Calculated properties

GGA-PBE predicts that Sn2CdTe3 (P-3m1) has a cell volume V (6 atoms) of 188.9 Å³.
r²SCAN+rVV10 gives Cd3Mg5Ag2I12Br6 (P321) a cell volume V of 879.2 Å³ and a number of formula units Z of 1.